Calculated properties

| formula | symmetry | functional | result | experimental value |
|---|---|---|---|---|
| monoclinic AgCuTiSe3 | P21/m | r²SCAN shifted to the HSE06 gap | static refractive index n(0) 3.73; ε_inf 13.9; refractive index at 589 nm 3.98; static electronic birefringence 0.788; birefringence (λ = 589 nm) 0.922; direct absorption onset at α = 1 μm⁻¹ 0.88 eV | - |
| α-SnWO4 | - | QSGW | theoretical energy band gap 2.99 eV | band gap = 1.7 eV (α, orthorhombic) |